DFT results

| crystal | symmetry | functional | result |
|---|---|---|---|
| TlCu2SnCl8 | P-1 | r²SCAN+U+rVV10 | Cu spin moment magnitude (with SOC) 0.31 μ_B |
| Ba2SrBiO6 | P-31c | r2SCAN | O spin moment magnitude (with SOC) 0.16 μ_B; total spin magnetic moment with spin-orbit coupling 1.00 μB per formula unit |
| Co2CrTe6 | R3 | r2SCAN | Cr spin moment magnitude (with SOC) 2.98 μ_B |
| VPt5 | Cmmm | r2SCAN | V spin moment magnitude (with SOC) 1.40 μ_B; total spin magnetic moment with spin-orbit coupling 1.34 μB per formula unit |
| EuTl2 | P6_3/mmc | r2SCAN | Eu spin moment magnitude (with SOC) 6.90 μ_B |
| Sc3ZrSb2 | P-4m2 | r2SCAN | Zr spin moment magnitude (with SOC) 0.50 μ_B |
| Fr2TaBr6 | Fm-3m | r²SCAN+rVV10 | Ta spin moment magnitude (with SOC) 0.60 μ_B; total spin magnetic moment with spin-orbit coupling 0.97 μB per formula unit |
| HfVSi2O7 | C2 | r²SCAN+U | V spin moment magnitude (with SOC) 2.27 μ_B |
| U2S3I2 | C2/m | r²SCAN+rVV10 | U spin moment magnitude (with SOC) 1.79 μ_B; total spin magnetic moment with spin-orbit coupling 3.79 μB per formula unit |
| Cs2MnTe2 | Ibam | r²SCAN+rVV10 | Mn spin moment magnitude (with SOC) 4.32 μ_B |
| FrFeBr4 | P21/c | r²SCAN+U+rVV10 | Fe spin moment magnitude (with SOC) 3.88 μ_B |
| PbIn2NpCl8 | P2/m | r²SCAN+rVV10 | Np spin moment magnitude (with SOC) 2.73 μ_B; total spin magnetic moment with spin-orbit coupling 2.88 μB per formula unit |
| Mn3Pt12Ag | P4/mmm | r2SCAN | Mn spin moment magnitude (with SOC) 4.05 μ_B |
| Ti3Sn | Pm-3n | r2SCAN | Ti spin moment magnitude (with SOC) 0.82 μ_B; total spin magnetic moment with spin-orbit coupling 3.47 μB per formula unit |
| CsOsCl6 | R-3m | r²SCAN+rVV10 | Os spin moment magnitude (with SOC) 1.54 μ_B |
| MnFeI4 | P-42c | r²SCAN+U+rVV10 | Mn spin moment magnitude (with SOC) 4.50 μ_B; Fe spin moment magnitude (with SOC) 3.57 μ_B; total spin magnetic moment with spin-orbit coupling 1.00 μB per formula unit |
| Cr2TaSe6 | C2/m | r²SCAN+rVV10 | Cr spin moment magnitude (with SOC) 2.76 μ_B; total spin magnetic moment with spin-orbit coupling 5.39 μB per formula unit |
| AuV2O6 | Ibam | r²SCAN+U | Au spin moment magnitude (with SOC) 0.34 μ_B |
| Ti2PdSn | I4/mmm | r2SCAN | Ti spin moment magnitude (with SOC) 0.86 μ_B; total spin magnetic moment with spin-orbit coupling 2.14 μB per formula unit |
| FrCr5Se8 | C2/m | r2SCAN | Cr spin moment magnitude (with SOC) 2.95 μ_B; Se spin moment magnitude (with SOC) 0.12 μ_B; total spin magnetic moment with spin-orbit coupling 15.00 μB per formula unit |
| UAm3O7 | Cmcm | r²SCAN+U | U spin moment magnitude (with SOC) 0.90 μ_B; total spin magnetic moment with spin-orbit coupling 18.44 μB per formula unit |
| HfVSb | I4/mmm | r2SCAN | V spin moment magnitude (with SOC) 1.22 μ_B |
| CsNiPaS3 | P21/m | r²SCAN+rVV10 | Ni spin moment magnitude (with SOC) 0.13 μ_B; Pa spin moment magnitude (with SOC) 0.15 μ_B; total spin magnetic moment with spin-orbit coupling 0.06 μB per formula unit |
| Tl3UF7 | Cm | r²SCAN+U | U spin moment magnitude (with SOC) 1.56 μ_B; total spin magnetic moment with spin-orbit coupling 1.90 μB per formula unit |
| Na6MnI2Br6 | Fm-3m | r²SCAN+U+rVV10 | Mn spin moment magnitude (with SOC) 4.60 μ_B |
| Nb3WS8 | R3m | r²SCAN+rVV10 | Nb spin moment magnitude (with SOC) 0.45 μ_B; total spin magnetic moment with spin-orbit coupling 2.57 μB per formula unit |
| NaPuSeS | R3m | r2SCAN | Pu spin moment magnitude (with SOC) 4.59 μ_B; total spin magnetic moment with spin-orbit coupling 4.85 μB per formula unit |
| MoFe2Pt3 | P4/mmm | r2SCAN | Fe spin moment magnitude (with SOC) 3.28 μ_B |
| Hf3CrB7 | Cmcm | r2SCAN | Cr spin moment magnitude (with SOC) 1.01 μ_B |
| Bi2CoRhO6 | P2_1/c | r²SCAN+U | Co spin moment magnitude (with SOC) 2.55 μ_B; Rh spin moment magnitude (with SOC) 0.28 μ_B; total spin magnetic moment with spin-orbit coupling 2.04 μB per formula unit |
| La2NiPtO6 | C2/m | r²SCAN+U | Ni spin moment magnitude (with SOC) 1.66 μ_B |